DFT-r2SCAN gives YRhTe (F-43m) (at 600 K) a frequency below which heat is carried (50%) of 72 cm-1 and a frequency below which heat is carried (90%) of 120 cm-1.
DFT-r2SCAN gives Dy2S3 (Pnma) (at 600 K) a frequency below which heat is carried (50%) of 51 cm-1 and a frequency below which heat is carried (90%) of 130 cm-1.
DFT-r2SCAN gives monoclinic Na₂CeS₃ (C2/m, #12) (300 K) a frequency below which heat is carried (50%) of 53 cm-1 and a frequency below which heat is carried (90%) of 132 cm-1.
r²SCAN+U predicts that Ga2AlVO6 (C2/c) (at 600 K) has a frequency below which heat is carried (50%) of 78 cm-1 and a frequency below which heat is carried (90%) of 214 cm-1.
DFT-r2SCAN gives tetragonal GeSi₃ (P4̄m2, #115) (600 K) a frequency below which heat is carried (50%) of 64 cm-1 and a frequency below which heat is carried (90%) of 167 cm-1.
DFT-r2SCAN gives monoclinic ZnZrNb₂O₈ (P2, #3) (600 K) a frequency below which heat is carried (50%) of 72 cm-1 and a frequency below which heat is carried (90%) of 330 cm-1.
r²SCAN+rVV10 predicts that Ba3SnP3 (P21/c) (at 600 K) has a frequency below which heat is carried (50%) of 28 cm-1 and a frequency below which heat is carried (90%) of 92 cm-1.
DFT-r2SCAN gives monoclinic SrGeRuO₅ (C2/c, #15) (600 K) a frequency below which heat is carried (50%) of 64 cm-1 and a frequency below which heat is carried (90%) of 251 cm-1.
DFT-r2SCAN predicts that tetragonal Li₂CdZrF₈ (I4̄, #82) (300 K) has a frequency below which heat is carried (50%) of 49 cm-1 and a frequency below which heat is carried (90%) of 158 cm-1.
DFT-r2SCAN predicts that orthorhombic Li₃AsO₄ (Pmn2₁, #31) (600 K) has a frequency below which heat is carried (50%) of 84 cm-1 and a frequency below which heat is carried (90%) of 244 cm-1.
DFT-r2SCAN gives YZnSbO (P4/nmm) (at 300 K) a frequency below which heat is carried (50%) of 51 cm-1 and a frequency below which heat is carried (90%) of 373 cm-1.
DFT-r2SCAN predicts that Ba2ZrTiO6 (Fm-3m) (at 600 K) has a frequency below which heat is carried (50%) of 111 cm-1 and a frequency below which heat is carried (90%) of 284 cm-1.
r²SCAN+rVV10 gives monoclinic ThTe₂I₂ (C2/m, #12) (300 K) a frequency below which heat is carried (50%) of 20 cm-1 and a frequency below which heat is carried (90%) of 54 cm-1.
DFT-r2SCAN gives Ca2P2Se6 (P21/c) (at 600 K) a frequency below which heat is carried (50%) of 30 cm-1 and a frequency below which heat is carried (90%) of 99 cm-1.
DFT-r2SCAN gives orthorhombic Cu₂ZnGeSe₂S₂ (Pmn2₁, #31) (300 K) a frequency below which heat is carried (50%) of 33 cm-1 and a frequency below which heat is carried (90%) of 64 cm-1.
DFT-r2SCAN predicts that monoclinic CdP₄ (P2₁/c, #14) (300 K) has a frequency below which heat is carried (50%) of 115 cm-1 and a frequency below which heat is carried (90%) of 291 cm-1.